Within r2SCAN+SOC, the (100) surface of NbMo in P4/nmm (4.5 Å film) is found to have a vacuum work function of 4.4 eV.

Within r2SCAN, the TmAuIn (10-10) surface in P-62m (terminated by TmAuIn over In) is found to have a vacuum work function of 4.1 eV.

the Mg5LaAg4 (110) surface in P4/mmm (9.3 Å film) was studied in HSE06, where its vacuum work function equals 3.7 eV.

Within r2SCAN, the NaAg2 (110) surface in Fd-3m (terminated by Ag over NaAg) is found to have a vacuum work function of 3.8 eV.

The (112) surface of Sc3CoC4 in Immm was studied in r2SCAN+rVV10, where its vacuum work function equals 3.4 eV.

The (310) surface of Ag4OF2 in C2/m (ending in Ag over F, Ag and O) was studied in r2SCAN, where its vacuum work function equals 6.2 eV.

The (10-11) surface of MnNi3Al4 in R-3m was studied in r2SCAN, where its vacuum work function equals 4.0 eV.

the MgHf2N3 (001) surface in Immm was studied in r2SCAN, where its vacuum work function equals 1.9 eV.

Within r2SCAN, the Zr5Si4 (110) surface in P4_12_12 is found to have a vacuum work function of 3.4 eV.

Within r2SCAN, the U2Ti (0001) surface in P6/mmm is found to have a vacuum work function of 3.4 eV.

Within r2SCAN, the EuTl3 (110) surface in Pm-3m (terminated by 2 Tl over EuTl) is found to have a vacuum work function of 3.8 eV.

Within r2SCAN, the NbRhPt4 (110) surface in Cmmm (terminated by Pt over Pt and Nb) is found to have a vacuum work function of 5.2 eV.

the Pt2Sn3 (0001) surface in P6_3/mmc was studied in r2SCAN+rVV10, where its vacuum work function equals 4.0 eV.

the heazlewoodite-type trinickel diselenide (01-12) surface (terminated by half a layer of Ni over Ni and Se) was studied in r2SCAN, where its vacuum work function equals 4.9 eV.

the WMo2Ge6 (010) surface in Immm (12.3 Å film) was studied in HSEsol, where its vacuum work function equals 4.5 eV.

the molybdenum diarsenide (010) surface in Cmc2_1 (11.7 Å film) was studied in optB88-vdW, where its vacuum work function equals 4.8 eV.

the Mn2Al13 (011) surface in P-1 (terminated by Al over 2 Al) was studied in r2SCAN, where its vacuum work function equals 4.2 eV.

Within r2SCAN+rVV10, the Ba2Ni2Zn (0001) surface in R-3m is found to have a vacuum work function of 2.6 eV.

Within r2SCAN, the TcNi2 (110) surface in Immm (no spin) is found to have a vacuum work function of 5.1 eV.

Within r2SCAN, the BaMn2Ge2 (001) surface in I4/mmm (terminated by half a layer of Ba over Ge) is found to have a vacuum work function of 1.6 eV.

Within r2SCAN+rVV10, the Sb2Se (0001) surface in P-3m1 (terminated by Sb over Sb and Sb) is found to have a vacuum work function of 4.2 eV.

the CePd2Ga2 (100) surface in P4/nmm (terminated by CePd2Ga2 over CePd2Ga2) was studied in r2SCAN, where its vacuum work function equals 3.9 eV.

The (100) surface of SrPdAuAs2 in P4/nmm (8.9 Å film) was studied in HSE06, where its vacuum work function equals 4.1 eV.

the Zr5N2 (20-1) surface in C2/c (terminated by 2 Zr over Zr) was studied in r2SCAN, where its vacuum work function equals 4.2 eV.

Within r2SCAN, the (001) surface of RuSi2 in Cmce (ending in half a plane of Si over 2 Ru) is found to have a vacuum work function of 4.5 eV.

the Mo3Cr2MnB4 (010) surface in Amm2 (terminated by half a layer of B over Mo) was studied in r2SCAN, where its vacuum work function equals 4.6 eV.

the ScRhSi2 (101) surface in Pnma (terminated by Sc over Si) was studied in r2SCAN, where its vacuum work function equals 4.5 eV.

Within r2SCAN, the SrAu3In3 (121) surface in Pmmn is found to have a vacuum work function of 3.9 eV.

The (112) surface of LaPdCd2 in Cmcm (ending in PdCd over LaCd) was studied in r2SCAN, where its vacuum work function equals 3.6 eV.

Within r2SCAN, the Zr9O2N4 (11-22) surface in P-3c1 is found to have a vacuum work function of 3.5 eV.

the Hf3Zr5N8 (0001) surface in R-3m (terminated by half a layer of Zr over 4 N) was studied in r2SCAN, where its vacuum work function equals 3.9 eV.

the YCu2Zn (100) surface in Pnma (10.2 Å film) was studied in HSE12+SOC, where its vacuum work function equals 4.0 eV.